- Mg3In4Al in No. 139: r2SCAN plasma frequency 8.31 eV, root-mean-square Fermi velocity 12.7 ×10⁵ m/s, figure of merit ρ0λ 9.54 ×10⁻¹⁶ Ω m², smallest intraband plasma frequency 7.23 eV, plasma frequency along the direction where it is highest 8.81 eV, ρλ along the most favorable axis 8.64 ×10⁻¹⁶ Ω m²
- Y3Pt12Zn in No. 123: r2SCAN plasma frequency 3.85 eV, root-mean-square Fermi velocity 3.47 ×10⁵ m/s, figure of merit ρ0λ 13.0 ×10⁻¹⁶ Ω m², smallest intraband plasma frequency 2.58 eV, plasma frequency along the direction where it is highest 4.35 eV, ρλ along the most favorable axis 10.5 ×10⁻¹⁶ Ω m²
- La6SnBi5 in No. 12: r2SCAN+rVV10 plasma frequency 2.43 eV, root-mean-square Fermi velocity 3.94 ×10⁵ m/s, figure of merit ρ0λ 36.3 ×10⁻¹⁶ Ω m², smallest intraband plasma frequency 2.35 eV, plasma frequency along the direction where it is highest 2.50 eV, ρλ along the most favorable axis 33.9 ×10⁻¹⁶ Ω m²
- Ti5NiSn2 in No. 6: r2SCAN plasma frequency 1.19 eV, root-mean-square Fermi velocity 1.43 ×10⁵ m/s, figure of merit ρ0λ 51.8 ×10⁻¹⁶ Ω m², smallest intraband plasma frequency 0.51 eV, plasma frequency along the direction where it is highest 1.68 eV, ρλ along the most favorable axis 26.5 ×10⁻¹⁶ Ω m²
- MgPt6Sb in Fm-3m: r2SCAN plasma frequency 3.98 eV, root-mean-square Fermi velocity 3.80 ×10⁵ m/s, figure of merit ρ0λ 13.9 ×10⁻¹⁶ Ω m²
- MnCo4Sn6 in No. 8: r2SCAN plasma frequency 1.85 eV, root-mean-square Fermi velocity 2.40 ×10⁵ m/s, figure of merit ρ0λ 38.8 ×10⁻¹⁶ Ω m², smallest intraband plasma frequency 1.23 eV, plasma frequency along the direction where it is highest 2.13 eV, ρλ along the most favorable axis 30.9 ×10⁻¹⁶ Ω m²
- Ba3AlSn2O9 in No. 164: r2SCAN plasma frequency 1.29 eV, root-mean-square Fermi velocity 1.52 ×10⁵ m/s, figure of merit ρ0λ 49.3 ×10⁻¹⁶ Ω m², smallest intraband plasma frequency 1.15 eV, plasma frequency along the direction where it is highest 1.35 eV, ρλ along the most favorable axis 44.9 ×10⁻¹⁶ Ω m²
- Zn2NiPaO6 in No. 15: r2SCAN+U plasma frequency 0.35 eV, root-mean-square Fermi velocity 1.08 ×10⁵ m/s, figure of merit ρ0λ 510 ×10⁻¹⁶ Ω m², smallest intraband plasma frequency 0.26 eV, plasma frequency along the direction where it is highest 0.41 eV, ρλ along the most favorable axis 421 ×10⁻¹⁶ Ω m²
- ZrTaNb3 in Cmcm: r2SCAN plasma frequency 6.13 eV, root-mean-square Fermi velocity 4.14 ×10⁵ m/s, figure of merit ρ0λ 5.86 ×10⁻¹⁶ Ω m², smallest intraband plasma frequency 4.89 eV, plasma frequency along the direction where it is highest 6.70 eV, ρλ along the most favorable axis 4.90 ×10⁻¹⁶ Ω m²
- La3Ni2 in No. 167: r2SCAN plasma frequency 2.45 eV, root-mean-square Fermi velocity 2.99 ×10⁵ m/s, figure of merit ρ0λ 26.7 ×10⁻¹⁶ Ω m², smallest intraband plasma frequency 2.13 eV, plasma frequency along the direction where it is highest 2.98 eV, ρλ along the most favorable axis 17.2 ×10⁻¹⁶ Ω m²
- EuNiIn2 in Cmcm: r2SCAN plasma frequency 3.72 eV, root-mean-square Fermi velocity 4.08 ×10⁵ m/s, figure of merit ρ0λ 16.2 ×10⁻¹⁶ Ω m², smallest intraband plasma frequency 3.39 eV, plasma frequency along the direction where it is highest 3.98 eV, ρλ along the most favorable axis 15.0 ×10⁻¹⁶ Ω m²
- Ti2Ni9Zn in No. 123: r2SCAN plasma frequency 2.56 eV, root-mean-square Fermi velocity 2.41 ×10⁵ m/s, figure of merit ρ0λ 23.7 ×10⁻¹⁶ Ω m², smallest intraband plasma frequency 2.19 eV, plasma frequency along the direction where it is highest 2.73 eV, ρλ along the most favorable axis 20.0 ×10⁻¹⁶ Ω m²
- Ti4MoCo3 in No. 123: r2SCAN plasma frequency 4.12 eV, root-mean-square Fermi velocity 3.73 ×10⁵ m/s, figure of merit ρ0λ 11.6 ×10⁻¹⁶ Ω m², smallest intraband plasma frequency 3.37 eV, plasma frequency along the direction where it is highest 4.45 eV, ρλ along the most favorable axis 9.91 ×10⁻¹⁶ Ω m²
- LuPu2O6 in No. 71: r2SCAN+U plasma frequency 0.72 eV, root-mean-square Fermi velocity 1.61 ×10⁵ m/s, figure of merit ρ0λ 169 ×10⁻¹⁶ Ω m², smallest intraband plasma frequency 0.37 eV, plasma frequency along the direction where it is highest 1.05 eV, ρλ along the most favorable axis 86.5 ×10⁻¹⁶ Ω m²
- La2NiPt in No. 11: r2SCAN plasma frequency 4.65 eV, root-mean-square Fermi velocity 5.12 ×10⁵ m/s, figure of merit ρ0λ 12.4 ×10⁻¹⁶ Ω m², smallest intraband plasma frequency 3.87 eV, plasma frequency along the direction where it is highest 5.30 eV, ρλ along the most favorable axis 9.59 ×10⁻¹⁶ Ω m²
- LaCeGe4 in No. 119: r2SCAN plasma frequency 3.73 eV, root-mean-square Fermi velocity 5.44 ×10⁵ m/s, figure of merit ρ0λ 20.3 ×10⁻¹⁶ Ω m², smallest intraband plasma frequency 3.35 eV, plasma frequency along the direction where it is highest 4.39 eV, ρλ along the most favorable axis 16.2 ×10⁻¹⁶ Ω m²